## magnesium metaborate (MgB2O4) in I-4, #82
G0W0@r2SCAN results
computed difference between the direct and fundamental G0W0 band gaps without excitonic effects: 0.31 eV